## Cu4 Se3 Te1 Ti1 (R3m), temperature: 300, bands: hse06, carriers: electrons, doping: 19
strained cells' stresses (r²SCAN) results
longitudinal modulus, as AMSET was given it: 109 GPa

## Ga1 Na1 Te4 Zn2 (I-42m)
strained cells' stresses (r²SCAN) results
longitudinal modulus, as AMSET was given it: 57 GPa

## Pb2PoTe (Fd-3m), temperature: 300, bands: hse06, carriers: holes, doping: 19
strained cells' stresses (r²SCAN+rVV10) results
longitudinal modulus, as AMSET was given it: 78 GPa

## Sr2Bi2Te5 (P-3m1), temperature: 600, bands: hse06, carriers: electrons, doping: 19
strained cells' stresses (r²SCAN+rVV10) results
longitudinal modulus, as AMSET was given it: 59 GPa